When V$_5$Se$_2$S$_2$ [C2/m, #12] is calculated with r2SCAN meta-GGA, the avg. Bader charge (V) is 0.96 e, the avg. Bader charge (Se) is -1.12 e and the avg. Bader charge (S) is -1.29 e.
We ran r2SCAN meta-GGA on MoPd$_{12}$Zn$_3$ [P4/mmm, #123] and found that its avg. Bader charge (Mo) is 1.10 e, its avg. Bader charge (Pd) is -0.23 e and its avg. Bader charge (Zn) is 0.56 e.
When ScNb2Al4 [I4/mmm] is calculated with r2SCAN meta-GGA, the avg. Bader charge (Sc) is 1.51 e, the avg. Bader charge (Nb) is 0.00 e and the avg. Bader charge (Al) is -0.38 e.
We ran r2SCAN meta-GGA on Cs$_2$Cu$_2$CrS$_4$ [P4$_2$/mcm, #132] and found that its avg. Bader charge (Cs) is 0.80 e, its avg. Bader charge (Cu) is 0.53 e, its avg. Bader charge (Cr) is 1.31 e and its avg. Bader charge (S) is -0.99 e.